formula; space group; case; method; remark; result
ZrCu2P2; Cmcm; -; r2SCAN; -; "stiffness coefficient c44 71.0 GPa; stiffness coefficient c55 93.4 GPa; stiffness coefficient c66 72.2 GPa"
C10H8N2O8; P2_1/c; -; r2SCAN+rVV10; -; B0 24 GPa
a-As45S55; -; -; r2SCAN+rVV10; a learned potential made the glass; "harmonic specific heat at 100 K 0.275 J g⁻¹ K⁻¹; harmonic specific heat at 150 K 0.352 J g⁻¹ K⁻¹; harmonic specific heat at 200 K 0.398 J g⁻¹ K⁻¹; harmonic specific heat at 250 K 0.425 J g⁻¹ K⁻¹; harmonic specific heat at room temperature 0.441 J g⁻¹ K⁻¹; harmonic specific heat at 400 K 0.459 J g⁻¹ K⁻¹"
C-type scandium oxide; -; complex formed by an interstitial H atom and substitutional Si on the Sc site (H_i–Si_Sc); r2SCAN; -; "pairing energy ((Si_Sc-H_i)•• from Si_Sc• + H_i•, positive if bound) 0.14 eV; pairing energy ((Si_Sc-H_i)× from Si_Sc• + H_i′, positive if bound) 0.20 eV; pairing energy ((Si_Sc-H_i)′′ from Si_Sc′ + H_i′, positive if bound) -0.48 eV"
IrNb4S8; P6_3/mmc; -; r2SCAN; -; ρ × λ (worst axis) 60.7 ×10⁻¹⁶ Ω m²
Li4Tb3BiS8; R-3m; -; r2SCAN; 4f levels left out; "energy above the hull (EAH) 2 meV/atom; mass density 4.83 g cm⁻³; formation enthalpy with spin-orbit coupling -1.776 eV per atom"
AgCd2AlS4; I-42m; Cd vacancy (V_Cd); r2SCAN with HSE06 band edges; -; "unpaired electron count at charge +2 0.00; unpaired electron count at charge 0 0.00; unpaired electron count at charge -1 1; unpaired electron count at charge -2 0.00"
Co3(AsO4)2; P21/c; -; r2SCAN+U and HSE06; -; highest LO frequency of the IR-active modes 919 1/cm
Y3OsZn2; P4/mmm; -; optB88-vdW; -; "elastic tensor component C33 96.60 GPa; elastic tensor component C44 46.55 GPa; Hill-averaged Poisson ratio 0.291; polycrystalline longitudinal elastic wave velocity vl 4.153 km/s; S-wave velocity of the polycrystalline material 2.254 km/s; elastic Debye temperature θD 268.1 K"
Zr2Ru5B2P; P4/mbm; -; r2SCAN; -; "unscreened free-carrier plasma energy ħω_p 3.04 eV; minimum Drude plasma frequency over polarization directions 2.00 eV; energy of the lowest plasmon mode 22.77 eV; solar energy absorption of an opaque layer 49 %; visible light transmittance of a 10 nm film 17 %; energy width ΔE of the hyperbolic window 0.00 eV"
Au14SbAs; Amm2; -; r2SCAN; -; "main component Vzz of the EFG tensor at Sb -1.98 ×10²¹ V/m²; EFG asymmetry parameter η at the Sb site 0.24; magnitude of the Sb quadrupole coupling constant 26.0 MHz; highest nuclear quadrupole resonance frequency of antimony 7.72 MHz; main component Vzz of the EFG tensor at As -5.77 ×10²¹ V/m²; EFG asymmetry parameter η at the As site 0.29"
CePdGa6; P4/mmm; Li substituting for Ga (next to 5 Ga), 1 in 24; PET-OMat-S (machine-learned potential); -; energy of substitution 0.2 eV
cubic ScS(100) grown on L-Mg2NF(001); -; -; r2SCAN+rVV10; -; "shortest distance across the interface 2.34 Å; interface dipole potential 0.48 eV"
Rb2TaNiS4; Fddd; -; r2SCAN+rVV10; -; "main component Vzz of the EFG tensor at Rb 1.89 ×10²¹ V/m²; EFG asymmetry parameter η at the Rb site 0.78; magnitude of the Rb quadrupole coupling constant 6.09 MHz; highest nuclear quadrupole resonance frequency of rubidium 3.34 MHz; main component Vzz of the EFG tensor at Ni -18.1 ×10²¹ V/m²; EFG asymmetry parameter η at the Ni site 0.16"
SO3 (sulfur trioxide); P2_1/c; ε_biax = +2.25% in the (001) plane, all other strains zero; DD-RSH-CAM; -; theoretical minimum direct energy gap 11.01 eV
BiAs3S6; P21/m; (10-2) surface, ending in Bi over S, from the bulk band edges; r2SCAN+rVV10; -; surface ionization energy 5.3 eV
Ca3GeO; Pnma; holes; HSE06+SOC; -; "Seebeck coefficient at room temperature and a carrier concentration of 1e+18 cm⁻³ 353 μV K⁻¹; Seebeck coefficient at room temperature and a carrier concentration of 1e+19 cm⁻³ 177 μV K⁻¹; Seebeck coefficient at room temperature and a carrier concentration of 1e+20 cm⁻³ 74 μV K⁻¹"
tetragonal CuAl2(101) grown on tetragonal AgInS2(101); -; -; r2SCAN+rVV10; this method failed a lab check: work of separation; work of separation per unit area 1.24 J/m^2
Mn2Fe; I4/mmm; -; r2SCAN; -; mean atomic volume 13 Å^3/atom
pyrite-type cobalt ditelluride; -; -; r2SCAN; -; "logarithmic derivative of the magnetic moment with respect to volume 1.51; bulk modulus under hydrostatic loading 69.9 GPa"
a-Si0.4N0.4O0.2; -; substitutional Cd on the Si site (Cd_Si), averaged over sites; HSE06; "this method failed its lab check in oxides; a learned potential made the glass; the carrier often lies away from the defect"; "(0/2-) thermodynamic transition level above the valence band edge 1.65 eV; (0/2-) thermodynamic transition level below the conduction band edge 3.03 eV"
a-Si0.41Na0.32Al0.27O1.385; -; -; r2SCAN with HSE06's shift; a learned potential made the glass; "theoretical Tauc optical gap 5.718 eV; refractive index at 633 nm 1.511"
TiVSn2S8; P2/m; +2% biaxial strain in the (001) plane, other dimensions held; rev-vdW-DF2; -; "N(E) within ~0.4 eV of EF 0.404 states/eV per atom; spin polarization near the Fermi level 32.54 %; maximum site-projected spin moment 0.674 Bohr magnetons; strain energy per atom 4.299 meV/atom; avg. in-plane stress (+ = tension) 1.741 GPa"
La2Pt3Zn4Ga; P-4m2; -; r2SCAN; -; "volume-normalised absorption cross-section of a small spherical particle in water over 400–700 nm 20 μm²/μm³; volume-normalised absorption cross-section of a small spherical particle in water over 700–1350 nm 4.9 μm²/μm³"